orthorhombic ordered In0.5Ga0.5S (space group Pmn21, #31) | PET-OMAD-S (machine-learned potential) | unit-cell volume 170.8 Å³ | number of atoms in the cell 8
delafossite CuAlO2 (space group R-3m, #166) | rVV10 | unit cell volume (hexagonal axes) 124.4 Å³ | number of atoms in the cell 12
trigonal Ru3Zn2 (space group P-3m1, #164) | r2SCAN | unit cell volume 136.6 Å³ | number of formula units Z 2
TiTa2C3 (space group P63/mmc) | r2SCAN | volume of the unit cell (Z = 2) 131.8 Å³
trigonal AsInPbCl6 (space group P312, #149) | r2SCAN | volume of the conventional unit cell (9 atoms) 285.5 Å³
monoclinic SrCoS2O8 (space group C2/m, #12) | HSE06 | cell volume (24 atoms) 319.5 Å³
tetragonal YZnSbO (space group P4/nmm, #129) | r2SCAN | volume of the unit cell 156.3 Å³ | number of formula units Z 2
tetragonal MgO (space group P42/mnm, #136) | PBEsol | volume of the conventional unit cell 99.26 Å³ | number of formula units Z 4 | volume per atom 12.41 Å³
orthorhombic NiPd3Cu8Si4 (space group Immm, #71) | PBEsol | unit cell volume 386.6 Å³ | number of formula units Z 2
tetragonal BaTiS3 (space group P4mm, #99) | AM05 | conventional cell volume (Z = 1) 110.1 Å³ | volume per atom 22.02 Å³
monoclinic KAgNa2Ti2O6 (space group C2, #5) | AM05 | cell volume (Z = 2) 338.1 Å³
monoclinic Cd3GaSb3 (space group Cm, #8) | r2SCAN+rVV10 | conventional cell volume (28 atoms) 827.1 Å³